Task: estimate the r2SCAN meta-GGA result for the Ti-Ta-W-Rh compound TiTaWRh (F-43m, No. 216).
Answer: energy above the ground-state hull 72 meV per atom, cohesive energy 6.90 eV atom⁻¹, Fermi-level density of states 0.31 per eV per atom, bare Sommerfeld coefficient 2.88 mJ/(mol K²), calculated density 13.6 g/cm3 and energy of formation including the spin-orbit interaction -0.379 eV atom⁻¹

Task: estimate the r2SCAN meta-GGA result for Ti6CO2 (P-31m, No. 162).
Answer: energy above the ground-state hull 53 meV per atom, cohesive energy 6.14 eV atom⁻¹, Fermi-level density of states 0.78 per eV per atom, bare Sommerfeld coefficient 16.56 mJ/(mol K²) and calculated density 4.94 g/cm3

Q: What does PBEsol+DMFT give for the molybdenum indium oxide Mo3InO9 (P6mm, No. 183)?
A: The electronic heat capacity coefficient is 33.85 mJ/(mol K²).

Task: estimate the PBEsol+DMFT result for the Mn-Ga-Al compound MnGa2Al6 (P-62m, No. 189).
Answer: electronic heat capacity coefficient 7.353 mJ/(mol K²)